Simulation summary

At the r2SCAN meta-GGA level, orthorhombic Ca$_2$ScO$_3$ in Immm shows a density of 3.79 g/cm³, an energy above competing phases of 92 meV/atom, a cohesive energy of 5.92 eV/atom and a states at Fermi level of 0.28 per eV per atom.
At the r2SCAN+rVV10 level, monoclinic C$_{10}$H$_{17}$N$_3$O$_5$S in P2$_1$ shows an electrons per atom (filled shells, N 2p) of 3.5, a band centre from the valence band top (filled shells, N 2p) of -5.98 eV, an electrons per atom (filled shells, S 3p) of 4.4 and a band centre from the valence band top (filled shells, S 3p) of -1.72 eV.
At the DFT (PBEsol) level, hexagonal TaNi$_5$ in P$\bar{6}$2m (remark: without LO-TO splitting) shows a top optical phonon of 298 cm-1.
At the r2SCAN meta-GGA level, tetragonal GeAs in I4mm shows a density of 6.013 g/cm³, a mean distance to the nearest neighbour of 2.493 Å, a lattice constant a of 3.692 Å, a lattice constant c of 5.979 Å and a mean distance from As to its 5 nearest neighbours of 2.624 Å. In experiments on it, the density is 6.1 g/cm³ (tetragonal high-pressure phase (distorted NaCl), quenched, X-ray density) and a = 3.715, c = 5.832 Å (tetragonal high-pressure phase (distorted NaCl), quenched, X-ray precession photographs).